When TiPtZn (P4mm) is calculated with PBEsol+DMFT, the γ_el is 8.442 mJ/(mol K²). We ran PBEsol+DMFT on PdSnS2 (R-3m) (on the lattice of PdSnSe2) and found that its γ_el is 9.504 mJ/(mol K²). We ran PBEsol+DMFT on Nb₆ON₅ (I4/mmm, tetragonal) and found that its γ_el is 19.68 mJ/(mol K²). We ran PBEsol+DMFT on a (001) film of CoPt (about 7 Å thick, with Rh for the outermost Pt) and found that its γ_el is 48.54 mJ/(mol K²). When iron monoaluminide (FeAl) (Imma, orthorhombic) (ε_biax = +1% in the (001) plane) is calculated with PBEsol+DMFT, the γ_el is 28.78 mJ/(mol K²). We ran PBEsol+DMFT on Ti₂MoS₄Se₂ (Cm, monoclinic) and found that its γ_el is 15.849 mJ/(mol K²). When V₃Mo₃Ni₂ (R32, rhombohedral) is calculated with PBEsol+DMFT, the γ_el is 40.648 mJ/(mol K²). We ran PBEsol+DMFT on CoPtSi4 (P4/mmm) and found that its γ_el is 3.066 mJ/(mol K²).